Bi11Sr8AsO38 in P2 was studied in r2SCANh, where its unit-cell volume equals 889.1 Å³ and its number of atoms in the cell equals 58.
Al5Y2BN8 in P3m1 was studied in PBE, where its unit-cell volume (Z = 1) equals 189.1 Å³.
Ir2TcW in Cmcm was studied in r2SCAN, where its unit-cell volume equals 231.2 Å³ and its number of atoms in the cell equals 16.
Cd4Na2KCsP4 in I4mm was studied in PBEsol, where its unit-cell volume equals 612.1 Å³ and its number of atoms in the cell equals 24.